Calculated properties

[r2SCAN+rVV10] Br3Cl3INb3S (P3m1, no. 156): NN Nb–S separation = 2.40 angstrom, NN Nb–Cl separation = 2.42 angstrom, NN Nb–Br separation = 2.70 angstrom, NN Nb–I separation = 2.97 angstrom
[r²SCAN] Cu2HgSSe3Sn (Cm, no. 8): NN Cu–S separation = 2.27 angstrom, NN Cu–Se separation = 2.43 angstrom, NN Sn–S separation = 2.47 angstrom, NN Hg–S separation = 2.61 angstrom
[r²SCAN] La4CoPt3 (Pmm2): NN Co–Pt separation = 2.94 angstrom, NN La–Co separation = 2.94 angstrom, first-neighbor distance r(Pt–Pt) = 3.00 angstrom, NN La–Pt separation = 3.04 angstrom
[r2SCAN+U] Br2Cl2Li2V (Cmmm, no. 65): NN V–Cl separation = 2.51 angstrom, NN Li–Cl separation = 2.63 angstrom, NN V–Br separation = 2.63 angstrom
[r2SCAN+U] F6VZr (Fm-3m, no. 225): NN Zr–F separation = 2.01 angstrom, NN V–F separation = 2.07 angstrom
[r2SCAN+rVV10] CsAgSrCl4 (P21/m): NN Ag–Cl separation = 2.46 angstrom, NN Sr–Cl separation = 2.89 angstrom, NN Cs–Cl separation = 3.28 angstrom
[r²SCAN] Ni3W (Pmmn, no. 59): first-neighbor distance r(Ni–Ni) = 2.47 angstrom, NN W–Ni separation = 2.49 angstrom
[r²SCAN] Cr2Sb3 (C2/m, no. 12): NN Cr–Sb separation = 2.72 angstrom